[r²SCAN] W4ZrY7N16 (P-1, triclinic): volume of the conventional unit cell = 425.0 Å³, number of atoms in the cell = 28
[rVV10] C8H6S2 (P2_1/c, monoclinic): cell volume V = 365.4 Å³, number of atoms in the cell = 32, volume per atom = 11.42 Å³
[r²SCAN] Na4Cu2S3 (Cm): cell volume V (36 atoms) = 832.0 Å³, volume per atom = 23.11 Å³
[r2SCAN-L] A15 AlMo3: volume of the unit cell (8 atoms) = 121.8 Å³
[N12] ordered PdIn0.5Ga0.5 (P4/mmm, tetragonal): volume of the unit cell = 63.80 Å³, number of atoms in the cell = 4, volume per atom = 15.95 Å³
[r2SCAN+rVV10] NiAuTe (P1): unit cell volume (Z = 24) = 1343 Å³
[r²SCAN] InSn (P3m1): unit-cell volume = 107.7 Å³, number of atoms in the cell = 4, volume per atom = 26.93 Å³
[HSE06+D3] Sn2P2Se6 (tin selenohypodiphosphate) (R-3, rhombohedral): conventional cell volume (hexagonal axes) = 772.8 Å³, number of atoms in the cell = 30, volume per atom = 25.76 Å³
[DFT-LDA] GeBiSbS4 (I-4m2): cell volume V = 318.5 Å³, number of formula units Z = 2
[SCAN] Mg4AuAl (I422): unit cell volume (Z = 2) = 237.6 Å³
[HSE] Ti4Zr (I4/m): unit cell volume (10 atoms) = 184.6 Å³
[r²SCAN] sulvanite-type copper niobium sulfide: unit cell volume (Z = 1) = 165.0 Å³
[r²SCAN] Au2AgTeSe3I (Cm, monoclinic): volume of the unit cell (16 atoms) = 468.1 Å³
[r²SCAN] Ta6Ba3Si4O26 (P-62m, hexagonal): cell volume = 546.8 Å³, number of formula units Z = 1
[r2SCAN+rVV10] Al2W3P2O8S6 (P321, trigonal): cell volume V (Z = 1) = 340.2 Å³
[HSE] NaMg2Cd2P3 (R-3m): volume of the unit cell (hexagonal axes, Z = 3) = 533.5 Å³, volume per atom = 22.23 Å³
[r²SCAN] BaSr2Cu3O6 (C2/m): unit cell volume = 332.2 Å³, number of atoms in the cell = 24
[r²SCAN] In4Au2Ni (R-3m, rhombohedral): unit cell volume (hexagonal axes) = 449.6 Å³, number of atoms in the cell = 21
[r²SCAN] ZnZrSc2 (Imm2, orthorhombic): volume of the unit cell (8 atoms) = 170.1 Å³, volume per atom = 21.26 Å³
[r²SCAN] RbTlP (C2/m): conventional cell volume = 364.3 Å³, number of atoms in the cell = 12, volume per atom = 30.36 Å³
[r²SCAN] CuYCaSi3 (Fmmm, orthorhombic): unit-cell volume = 929.3 Å³, number of formula units Z = 8
[PET-OMat-S (machine-learned potential)] Pb2GeSi (R3m, rhombohedral): unit cell volume (hexagonal axes) = 387.5 Å³, number of formula units Z = 3
[HSE] Ca4Sb2Te (I-42d, tetragonal): volume of the unit cell (28 atoms) = 855.1 Å³
[rev-vdW-DF2] AlSF (P2_1/m, monoclinic): unit cell volume (Z = 2) = 113.9 Å³
[EAM (force field)] MoTi (Cmmm, orthorhombic) (remark: doubtful: it relaxed to a cell whose proportions differ from the given one's by over 8%): cell volume = 66.07 Å³, number of atoms in the cell = 4, volume per atom = 16.52 Å³
[GGA-PBEsol] SnCd2Se4 (Fmm2, orthorhombic): unit cell volume (28 atoms) = 805.0 Å³, volume per atom = 28.75 Å³
[TM] K3ClI2 (P-3m1, trigonal): conventional cell volume (6 atoms) = 228.9 Å³, volume per atom = 38.15 Å³
[r²SCAN] Li2SrSnTe2Se2 (Fmm2): unit-cell volume = 921.8 Å³, number of formula units Z = 4
[MACE-MPA-0 (machine-learned potential)] alpha-quartz GeO2 (P3221): unit-cell volume = 129.3 Å³, number of formula units Z = 3
[GGA-PBEsol] CoPd2Ni4 (R3m): cell volume (hexagonal axes) = 247.5 Å³, number of formula units Z = 3, volume per atom = 11.79 Å³
[MACE-MPA-0 (machine-learned potential)] 2H-AlAuO2 (P6_3/mmc, hexagonal): cell volume (8 atoms) = 92.28 Å³, volume per atom = 11.54 Å³
[r²SCAN] rock-salt cesium chloride: unit cell volume (8 atoms) = 343.3 Å³